Compound	Space group	Method	Remark	Result
Ba2CoOsO6	I4/mmm	PBEsol	not the ground state	unit cell volume 252.5 Å³; number of atoms in the cell 20; volume per atom 12.63 Å³
xanthoconite Ag<sub>3</sub>AsS<sub>3</sub>	-	r2SCAN	-	conventional cell volume (Z = 8) 1217 Å³; volume per atom 21.73 Å³
RaSrPd<sub>2</sub>O<sub>6</sub>	P3m1	PET-MAD-S 1.6 (machine-learned potential)	-	volume of the conventional unit cell (Z = 1) 146.5 Å³
In<sub>2</sub>Al<sub>2</sub>As<sub>3</sub>Sb	R3m	r2SCAN	-	unit-cell volume (hexagonal axes) 650.7 Å³; number of atoms in the cell 24; volume per atom 27.11 Å³
ZrTiGe<sub>2</sub>S<sub>8</sub>	Immm	MACE-MPA-0 (machine-learned potential)	-	unit cell volume 494.0 Å³; number of formula units Z 2
TaGe<sub>9</sub>	P2<sub>1</sub>/c	r2SCAN	-	unit cell volume (Z = 8) 1713 Å³
Cu2InBTe3Se	P1	PET-MAD-S 1.6 (machine-learned potential)	-	cell volume 195.5 Å³; number of atoms in the cell 8; volume per atom 24.43 Å³
AlLuO<sub>3</sub>	P3m1	PBEsol	-	conventional cell volume (5 atoms) 57.03 Å³
Hf5ZrN6	C2/m	PET-OMAD-S (machine-learned potential)	-	cell volume (24 atoms) 274.5 Å³; volume per atom 11.44 Å³
NiAs-type CrSb	P63/mmc	LDA	-	volume of the conventional unit cell 74.14 Å³; number of formula units Z 2; volume per atom 18.53 Å³
orthorhombic tridymite (SiO<sub>2</sub>)	C222<sub>1</sub>	Vashishta (force field)	-	unit cell volume (24 atoms) 344.8 Å³
Ba<sub>2</sub>La<sub>2</sub>Si<sub>3</sub>Ge	Cm	PBEsol	-	volume of the conventional unit cell 449.8 Å³; number of atoms in the cell 16; volume per atom 28.11 Å³